Simulation summary

Crystal & Space group & Theory & Stiffness matrix element C$_{11}$ [GPa] & Stiffness matrix element C$_{12}$ [GPa] & Stiffness matrix element C$_{13}$ [GPa] & Stiffness matrix element C$_{33}$ [GPa] & Stiffness matrix element C$_{44}$ [GPa] & Stiffness matrix element C$_{66}$ [GPa] \\
\hline
IST (In$_3$SbTe$_2$) & I4/mmm & r²SCAN+rVV10 & 86.2 & 46.8 & 28.4 & 104 & 20.6 & 40.1 \\